DFT results

Calculations on copper iron sulfide (P-4m2, No. 115) with PET-OMat-S (machine-learned potential) yield a cell volume V (4 atoms) of 70.96 Å³.

With EAM (force field), we obtain for nickel monoaluminide (P3m1, No. 156) (remark: doubtful: it relaxed to a cell whose proportions differ from the given one's by over 8%) a cell volume V (6 atoms) of 82.08 Å³ and a volume per atom of 13.68 Å³.

With DFT-r2SCAN, we obtain for PtNiCuAl (Pmmm, No. 47) a cell volume V of 50.30 Å³ and a number of atoms in the cell of 4.

With PBE+D3(BJ), we obtain for MoReSe4 (P-6m2, No. 187) a cell volume V of 116.0 Å³ and a number of atoms in the cell of 6.

Calculations on Th2N2ClF (R3m, No. 160) with DFT-PBEsol yield a cell volume V (hexagonal axes, 18 atoms) of 331.6 Å³.

Calculations on Pb2Sb2O7 (Imma) with DFT-HSE06 yield a cell volume V of 612.8 Å³ and a number of formula units Z of 4.

Calculations on GaAl3N3Bi (P3m1, No. 156) with r²SCAN+rVV10 yield a cell volume V of 118.3 Å³, a number of formula units Z of 1 and a volume per atom of 14.78 Å³.

Calculations on PtCu (Pmmn, No. 59) with DFT-r2SCAN yield a cell volume V of 54.51 Å³ and a number of formula units Z of 2.

With MACE-MPA-0+D3(BJ) (machine-learned potential), we obtain for Cu4ZnCdGe2S2Se6 (Cm) a cell volume V (32 atoms) of 685.5 Å³.

With DFT-PBEsol, we obtain for Hg3SnSeTe3 (P4/mmm, No. 123) a cell volume V of 215.8 Å³, a number of atoms in the cell of 8 and a volume per atom of 26.97 Å³.

Calculations on Zr2NH3 (P-3m1) with DFT-r2SCAN yield a cell volume V (Z = 1) of 52.02 Å³ and a volume per atom of 8.670 Å³.

Calculations on BaGaSi (Pmmm, No. 47) with HSE12+SOC yield a cell volume V (Z = 2) of 159.9 Å³.

With DFT-r2SCAN, we obtain for Th3As5S (P21/c) a cell volume V of 866.9 Å³ and a number of formula units Z of 4.

With MACE-MPA-0 (machine-learned potential), we obtain for MgNiPCl (I-4m2) a cell volume V of 293.3 Å³ and a number of atoms in the cell of 16.

Calculations on In2Ga4O9 (P-3c1, No. 165) with DFT-r2SCAN yield a cell volume V of 318.9 Å³ and a number of formula units Z of 2.

Calculations on BaCaBeSb2 (Cmc21, No. 36) with DFT-r2SCAN yield a cell volume V of 602.8 Å³ and a number of atoms in the cell of 20.

With SCAN+rVV10, we obtain for Sc2SeS (R3m) a cell volume V (hexagonal axes) of 229.4 Å³ and a number of formula units Z of 3.

Calculations on GeV2O7 (Pa-3) with r²SCAN+rVV10 yield a cell volume V (Z = 4) of 574.8 Å³.

Calculations on Pb4SiGe3 (Pmm2, No. 25) with DFT-r2SCAN yield a cell volume V of 241.9 Å³ and a number of formula units Z of 1.

With DFT-PBEsol, we obtain for Ba2FeTaO6 (P4/mmm) (remark: not the ground state) a cell volume V of 131.2 Å³ and a number of formula units Z of 1.

Calculations on zinc-blende GaP (F-43m) with PET-MAD-S 1.6 (machine-learned potential) yield a cell volume V (Z = 4) of 161.7 Å³.

With DFT-HSE06, we obtain for TaVC (P31m, No. 157) a cell volume V of 109.7 Å³, a number of formula units Z of 3 and a volume per atom of 12.19 Å³.

Calculations on ZnTa4In5 (P4/mmm, No. 123) with vdW-DF3-opt2 yield a cell volume V (10 atoms) of 194.2 Å³.

With DFT-PBEsol, we obtain for In3P2As (I-4m2, No. 119) a cell volume V (Z = 2) of 315.4 Å³ and a volume per atom of 26.29 Å³.